{"compound": "cubic Co2Si", "space_group": "Fm-3m", "method": "PBEsol+DMFT", "largest lasting moment of a d shell in the paramagnet [μB]": 0.268, "largest instantaneous moment of a d shell [μB]": 1.385, "mass enhancement of the quasiparticles": 1.524}
{"compound": "tetragonal Mn2VGa3", "space_group": "P4/mmm", "method": "PBEsol+DMFT", "largest lasting moment of a d shell in the paramagnet [μB]": 2.922, "largest instantaneous moment of a d shell [μB]": 3.226}
{"compound": "SrNbF6", "space_group": "Fm-3m", "method": "PBEsol+DMFT", "largest lasting moment of a d shell in the paramagnet [μB]": 0.917, "largest instantaneous moment of a d shell [μB]": 1.316}
{"compound": "orthorhombic FePt3", "space_group": "Cmcm", "method": "PBEsol+DMFT", "remark": "not the ground state", "largest lasting moment of a d shell in the paramagnet [μB]": 2.827, "largest instantaneous moment of a d shell [μB]": 2.985}
{"compound": "tetragonal CrRh4NiAl2", "space_group": "P4/mmm", "method": "PBEsol+DMFT", "largest lasting moment of a d shell in the paramagnet [μB]": 2.873, "largest instantaneous moment of a d shell [μB]": 3.229}
{"compound": "orthorhombic CoTe5", "space_group": "Cmmm", "method": "PBEsol+DMFT", "largest lasting moment of a d shell in the paramagnet [μB]": 0.526, "largest instantaneous moment of a d shell [μB]": 1.381, "mass enhancement of the quasiparticles": 1.560}
{"compound": "hexagonal CrP", "space_group": "P63/mmc", "method": "PBEsol+DMFT", "largest lasting moment of a d shell in the paramagnet [μB]": 0.260, "largest instantaneous moment of a d shell [μB]": 1.897, "mass enhancement of the quasiparticles": 1.332}
{"compound": "PdFe4", "space_group": "C2/m", "method": "PBEsol+DMFT", "largest lasting moment of a d shell in the paramagnet [μB]": 2.282, "largest instantaneous moment of a d shell [μB]": 2.618}
{"compound": "trigonal Ag2Cr2TiSe6", "space_group": "P-31m", "method": "PBEsol+DMFT", "largest lasting moment of a d shell in the paramagnet [μB]": 3.187, "largest instantaneous moment of a d shell [μB]": 3.416}
{"compound": "orthorhombic ordered Hf0.5Zr0.25Ti0.25N", "space_group": "Pmmm", "method": "PBEsol+DMFT", "largest lasting moment of a d shell in the paramagnet [μB]": 0.145, "largest instantaneous moment of a d shell [μB]": 1.440, "mass enhancement of the quasiparticles": 1.111}
{"compound": "orthorhombic Zr2AlFe7Au2", "space_group": "Cmm2", "system": "near pair", "method": "PBEsol+DMFT", "largest lasting moment of a d shell in the paramagnet [μB]": 1.791, "largest instantaneous moment of a d shell [μB]": 2.362}
{"compound": "hexagonal AgCo7", "space_group": "P-6m2", "method": "PBEsol+DMFT", "largest lasting moment of a d shell in the paramagnet [μB]": 1.014, "largest instantaneous moment of a d shell [μB]": 1.678, "mass enhancement of the quasiparticles": 2.838}
{"compound": "Mg2Mn2S3Se", "space_group": "R3m", "method": "PBEsol+DMFT", "remark": "not the ground state", "largest lasting moment of a d shell in the paramagnet [μB]": 4.806, "largest instantaneous moment of a d shell [μB]": 4.826}
{"compound": "rhombohedral PdPbCl6", "space_group": "R-3m", "method": "PBEsol+DMFT", "largest lasting moment of a d shell in the paramagnet [μB]": 0.025, "largest instantaneous moment of a d shell [μB]": 1.065}
{"compound": "La3IrNi2Zn3", "space_group": "P-62m", "system": "(10-10) surface, 6.2 Å film", "method": "PBEsol+DMFT", "largest lasting moment of a d shell in the paramagnet [μB]": 0.044, "largest instantaneous moment of a d shell [μB]": 0.969, "mass enhancement of the quasiparticles": 1.070}
{"compound": "rhombohedral CoFe6", "space_group": "R-3m", "method": "PBEsol+DMFT", "largest lasting moment of a d shell in the paramagnet [μB]": 0.666, "largest instantaneous moment of a d shell [μB]": 1.930, "mass enhancement of the quasiparticles": 1.845}